CsHgAuS<sub>2</sub> [No. 67] was studied in r2SCAN+rVV10, where its E above hull equals 10 meV per atom, its cohesive energy per atom equals 2.94 eV per atom, its crystallographic density D<sub>x</sub> equals 7.02 g/cm³ and its energy of formation including the spin-orbit interaction equals -0.642 eV per atom.
Within r2SCAN+rVV10, C<sub>6</sub>H<sub>16</sub>F<sub>4</sub>N<sub>2</sub>Si [No. 4] is found to have an E above hull of 116 meV per atom, a cohesive energy per atom of 4.25 eV per atom and a crystallographic density D<sub>x</sub> of 1.61 g/cm³.
Within r2SCAN+U, SrCaCrNbO<sub>6</sub> [No. 7] is found to have an E above hull of 13 meV per atom and a crystallographic density D<sub>x</sub> of 5.15 g/cm³.
TmAgHfS<sub>4</sub> [No. 74] was studied in DFT (r2SCAN) (remark: 4f levels left out), where its E above hull equals 0.0 meV per atom, its crystallographic density D<sub>x</sub> equals 6.02 g/cm³ and its energy of formation including the spin-orbit interaction equals -1.681 eV per atom.
KMnVCl<sub>6</sub> [No. 149] was studied in r2SCAN+U+rVV10, where its E above hull equals 17 meV per atom and its crystallographic density D<sub>x</sub> equals 2.48 g/cm³.
C<sub>16</sub>H<sub>11</sub>N<sub>5</sub>S<sub>2</sub> [No. 2] was studied in r2SCAN+rVV10, where its E above hull equals 253 meV per atom, its cohesive energy per atom equals 5.19 eV per atom and its crystallographic density D<sub>x</sub> equals 1.58 g/cm³.
C7H5NO3S [P21/c] was studied in r2SCAN+rVV10, where its E above hull equals 269 meV per atom, its cohesive energy per atom equals 5.13 eV per atom and its crystallographic density D<sub>x</sub> equals 1.69 g/cm³.
Within r2SCAN+U, Ca<sub>2</sub>Mn(BO<sub>3</sub>)<sub>2</sub> [No. 12] is found to have an E above hull of 24 meV per atom and a crystallographic density D<sub>x</sub> of 3.53 g/cm³.
Within DFT (r2SCAN), La<sub>3</sub>CoGaS<sub>7</sub> [No. 173] is found to have an E above hull of 3 meV per atom, a cohesive energy per atom of 5.18 eV per atom and a crystallographic density D<sub>x</sub> of 4.67 g/cm³.
Tl3Ac2UTe6 [C2/m] was studied in r2SCAN+rVV10, where its E above hull equals 21 meV per atom, its cohesive energy per atom equals 4.14 eV per atom, its crystallographic density D<sub>x</sub> equals 7.45 g/cm³ and its energy of formation including the spin-orbit interaction equals -1.111 eV per atom.
zinc-blende cadmium telluride was studied in r2SCAN+rVV10, where its E above hull equals 0.0 meV per atom, its cohesive energy per atom equals 2.43 eV per atom, its crystallographic density D<sub>x</sub> equals 5.75 g/cm³ and its energy of formation including the spin-orbit interaction equals -0.509 eV per atom. In the lab, it shows a cohesive energy of 2.08 eV per atom (zincblende), a density of 5.87 g/cm³ (zincblende) and a formation enthalpy of -102 kJ/mol (293 K).
Na2Zn(OH)4 [P21/c] was studied in DFT (r2SCAN), where its E above hull equals 0.0 meV per atom, its cohesive energy per atom equals 3.61 eV per atom and its crystallographic density D<sub>x</sub> equals 2.85 g/cm³.
Rb<sub>3</sub>TlNp<sub>2</sub>Se<sub>6</sub> [No. 12] was studied in r2SCAN+rVV10, where its E above hull equals 16 meV per atom, its cohesive energy per atom equals 4.03 eV per atom, its crystallographic density D<sub>x</sub> equals 6.03 g/cm³ and its energy of formation including the spin-orbit interaction equals -1.438 eV per atom.
Within r2SCAN+U, Fe10OF19 [Amm2] is found to have an E above hull of 11 meV per atom and a crystallographic density D<sub>x</sub> of 4.29 g/cm³.
Ir<sub>2</sub>S<sub>2</sub>BrCl [No. 25] was studied in r2SCAN+rVV10, where its E above hull equals 22 meV per atom, its cohesive energy per atom equals 4.55 eV per atom, its crystallographic density D<sub>x</sub> equals 7.48 g/cm³ and its energy of formation including the spin-orbit interaction equals -0.522 eV per atom.
Within r2SCAN+rVV10, HfNAt [Pmmn] is found to have an E above hull of 0.0 meV per atom, a crystallographic density D<sub>x</sub> of 9.00 g/cm³ and an energy of formation including the spin-orbit interaction of -1.474 eV per atom.
Na<sub>4</sub>InRh<sub>3</sub>O<sub>8</sub> [No. 166] was studied in DFT (r2SCAN), where its E above hull equals 15 meV per atom, its cohesive energy per atom equals 4.33 eV per atom and its crystallographic density D<sub>x</sub> equals 6.00 g/cm³.
Within r2SCAN+rVV10, HoInSe<sub>2</sub> [No. 166] (remark: 4f levels left out) is found to have an E above hull of 35 meV per atom and a crystallographic density D<sub>x</sub> of 6.58 g/cm³.
Ti<sub>13</sub>O<sub>22</sub> [No. 2] was studied in r2SCAN+U, where its E above hull equals 38 meV per atom and its crystallographic density D<sub>x</sub> equals 3.89 g/cm³.
Ca(O<sub>2</sub>)<sub>2</sub> (calcium superoxide) [No. 10] was studied in r2SCAN+rVV10, where its E above hull equals 87 meV per atom, its cohesive energy per atom equals 4.00 eV per atom and its crystallographic density D<sub>x</sub> equals 2.60 g/cm³.
Within DFT (r2SCAN), RbBaRhF<sub>6</sub> [No. 216] is found to have an E above hull of 0.0 meV per atom, a cohesive energy per atom of 4.44 eV per atom and a crystallographic density D<sub>x</sub> of 5.20 g/cm³.
Within DFT (r2SCAN), Rb<sub>2</sub>LiCuCl<sub>6</sub> [No. 225] is found to have an E above hull of 30 meV per atom, a cohesive energy per atom of 3.02 eV per atom and a crystallographic density D<sub>x</sub> of 3.14 g/cm³.
Rb<sub>2</sub>AgLuI<sub>6</sub> [No. 225] was studied in r2SCAN+rVV10, where its E above hull equals 48 meV per atom, its cohesive energy per atom equals 3.14 eV per atom, its crystallographic density D<sub>x</sub> equals 4.87 g/cm³ and its energy of formation including the spin-orbit interaction equals -1.308 eV per atom.
Within r2SCAN+rVV10, TlBiP<sub>2</sub>Se<sub>6</sub> [No. 14] is found to have an E above hull of 0.0 meV per atom, a cohesive energy per atom of 3.13 eV per atom, a crystallographic density D<sub>x</sub> of 5.90 g/cm³ and an energy of formation including the spin-orbit interaction of -0.269 eV per atom.
Within DFT (r2SCAN), CmZnAsO [No. 129] is found to have an E above hull of 0.0 meV per atom, a cohesive energy per atom of 4.67 eV per atom, a crystallographic density D<sub>x</sub> of 9.36 g/cm³, a total magnetic moment of 0.00 μB per formula unit and an energy of formation including the spin-orbit interaction of -1.908 eV per atom.
GaRuSbO<sub>6</sub> [No. 102] was studied in DFT (r2SCAN), where its E above hull equals 9 meV per atom, its cohesive energy per atom equals 4.78 eV per atom, its crystallographic density D<sub>x</sub> equals 6.67 g/cm³ and its energy of formation including the spin-orbit interaction equals -1.584 eV per atom.
Within r2SCAN+U, Sr<sub>4</sub>CoRe<sub>2</sub>O<sub>12</sub> [No. 166] is found to have an E above hull of 0.0 meV per atom, a crystallographic density D<sub>x</sub> of 6.80 g/cm³ and an energy of formation including the spin-orbit interaction of -2.547 eV per atom.
Within r2SCAN+rVV10, C13H8ClNO3 [P-1] is found to have an E above hull of 390 meV per atom, a cohesive energy per atom of 5.24 eV per atom and a crystallographic density D<sub>x</sub> of 1.61 g/cm³.
Within DFT (r2SCAN), KLiPdF<sub>5</sub> [No. 15] is found to have an E above hull of 35 meV per atom, a cohesive energy per atom of 3.70 eV per atom and a crystallographic density D<sub>x</sub> of 3.39 g/cm³.
Within DFT (r2SCAN), Al<sub>2</sub>W<sub>3</sub>O<sub>12</sub> (aluminum tungstate) [No. 60] is found to have an E above hull of 12 meV per atom, a cohesive energy per atom of 6.43 eV per atom, a crystallographic density D<sub>x</sub> of 5.06 g/cm³ and an energy of formation including the spin-orbit interaction of -2.585 eV per atom. Measurements on it find a density of 5080 kg/m³.
Within r2SCAN+U, Ba2YFeO6 [Fm-3m] is found to have an E above hull of 13 meV per atom and a crystallographic density D<sub>x</sub> of 6.21 g/cm³.
RbCrP<sub>2</sub>Se<sub>2</sub>S<sub>5</sub> [No. 5] was studied in r2SCAN+rVV10, where its E above hull equals 0.0 meV per atom, its cohesive energy per atom equals 3.62 eV per atom and its crystallographic density D<sub>x</sub> equals 3.19 g/cm³.